{"formula": "Cs3Tl3GeBr8", "sg": "R-3m", "xc": "r2SCAN+rVV10", "convex hull distance ΔE_hull [meV atom⁻¹]": 78, "cohesive energy of the solid [eV atom⁻¹]": 2.95, "mass per unit volume [g/cm³]": 4.54, "formation enthalpy with spin-orbit coupling [eV atom⁻¹]": -1.229}
{"formula": "InSbS3", "sg": "Cmc2_1", "xc": "r2SCAN+D3(BJ)", "calculated band gap E_g [eV]": 0.82}
{"formula": "Bi2CuPtO6", "sg": "P21/c", "xc": "DFT (r2SCAN)", "modulus of rigidity [GPa]": 37.0, "Young's modulus [GPa]": 95.9, "ν": 0.30, "mass per unit volume [g/cm³]": 9.81, "bulk modulus [GPa]": 54.5, "universal elastic anisotropy (A_U)": 3.5}
{"formula": "kilchoanite (Ca3Si2O7)", "xc": "DFT (r2SCAN)", "single-crystal elastic constant C44 [GPa]": 54.1, "single-crystal elastic constant C55 [GPa]": 43.7, "single-crystal elastic constant C66 [GPa]": 57.8}
{"formula": "Sr5In3", "sg": "Fmmm", "case": "tin dopant on an indium site (SnIn) (site 1 of 3), 1 of 12 replaced", "xc": "r2SCAN+rVV10", "energy of substitution [eV]": -0.87}
{"formula": "Si", "xc": "derived from diffusion Monte Carlo on cohesion (with LDA's fixed nodes) and from the RPA on formation and cohesion (on r2SCAN's orbitals)", "cohesive-energy deficit in the random-phase approximation (RPA) [eV atom⁻¹]": 0.18}
{"formula": "Ga2SeTe2", "sg": "Cm", "xc": "DFT (PBEsol)", "remark": "doubtful", "one-third of the trace of the high-frequency dielectric tensor": 10.38, "n_avg (long-wavelength limit, mean over directions)": 3.221}
{"formula": "WO2Cl2", "sg": "Pmc2_1", "case": "p-type conduction", "xc": "HSE06 + SOC", "Seebeck coefficient α for a doping density of 1e+18/cm³ at 900 K [μV/K]": 859, "Seebeck coefficient α for a doping density of 1e+19/cm³ at 900 K [μV/K]": 660, "Seebeck coefficient α for a doping density of 1e+20/cm³ at 900 K [μV/K]": 462, "Seebeck coefficient α for a doping density of 1e+21/cm³ at 900 K [μV/K]": 266}
{"formula": "La2NSeF", "sg": "C2/m", "xc": "DFT (r2SCAN)", "single-axis rms displacement u_rms (La, 298 K) [Å]": 0.083, "single-axis rms displacement u_rms (N, 298 K) [Å]": 0.088, "single-axis rms displacement u_rms (Se, 298 K) [Å]": 0.110, "single-axis rms displacement u_rms (F, 298 K) [Å]": 0.099}
{"formula": "LuNpPO", "sg": "Pmc21", "xc": "DFT (r2SCAN)", "main component V_zz of the EFG tensor at O [×10²¹ V/m²]": 1.06, "electric field gradient asymmetry η at the oxygen nucleus": 0.45, "magnitude of the O quadrupole coupling constant [MHz]": 0.653, "highest-frequency O NQR line [MHz]": 0.189}
{"formula": "Hf3TaRh2", "sg": "P4/mmm", "xc": "PET-MAD-S 1.6 (machine-learned potential)", "remark": "without LO-TO splitting", "ω_max(Γ) [cm^-1]": 179}
{"formula": "ScCr2GeS6", "sg": "R3", "xc": "DFT (r2SCAN)", "average volume per atom [Å³/atom]": 18.6}